Calculated properties

According to DFT-r2SCAN, Li₄Ba₃Sn₈ (C2/m) has a unit cell volume of 856.2 Å³ and a number of formula units Z of 2.
At the DFT (LDA) level, HS (Fm3̄m) shows a volume of the unit cell of 72.21 Å³ and a number of atoms in the cell of 8.
According to SCAN, rock-salt zirconium(III) nitride has a cell volume of 96.41 Å³ and a number of formula units Z of 4.
At the EAM (force field) level, Ti3Cu4 (I4/mmm) shows a unit cell volume (14 atoms) of 202.1 Å³.